{"compound": "α-germanium monotelluride", "system": "hole carriers", "method": "HSE06 with spin–orbit coupling", "Seebeck coefficient S at T = 900 K and doping concentration 1e+19 cm⁻³ [μV/K]": 391, "Seebeck coefficient S at T = 900 K and doping concentration 1e+20 cm⁻³ [μV/K]": 242, "Seebeck coefficient S at T = 900 K and doping concentration 1e+21 cm⁻³ [μV/K]": 97}